r²SCAN run on Cu4Zr3Ge2 (#189) finished: reflectance (450 nm) = 50 %, reflectance (550 nm) = 50 %, reflectance (633 nm) = 52 %, reflectance (650 nm) = 52 %
PBEsol+D3(BJ) run on Al3As2Sb (#119) (remark: doubtful: it includes the strain energy of another functional's geometry) finished: energy of formation = -0.22 eV per atom